According to SCAN0, BaO₆PdS₂ (C2/c) (lattice parameters set to BaPdSe₂O₆ values) has a calculated smallest direct gap of 4.297 eV.
At the PBEsol level, AlO₃Sc (P2₁/m) (biaxial ε∥ = -1.5%, (100) plane) shows a calculated smallest direct gap of 5.066 eV.
According to revPBE0+SOC, ordered Cs₀.₅K₀.₅RbTe (P3̄m1) has a calculated smallest direct gap of 3.118 eV.
According to HSEsol, C₁₈H₁₂N₂Se₂ (C2) has a calculated smallest direct gap of 3.601 eV and a hole mass (harmonic mean over directions) of 2.079 m_e.